{"compound": "Mg2ZnWN4", "space_group": "I-42m", "system": "at 600 K", "method": "DFT (r2SCAN)", "lattice thermal conductivity (a) [W/(m K)]": 19, "lattice thermal conductivity (b) [W/(m K)]": 19, "lattice thermal conductivity (c) [W/(m K)]": 14}